formula  space group  functional  phonon-limited electron mean free path at 300 K [nm]  ρph(300 K) [μΩ-cm]
Mn₃Ni₇Ge₂  I4/mmm  phonons alone in PBEsol, with the spins held in order, at 300 K  8.9  17.79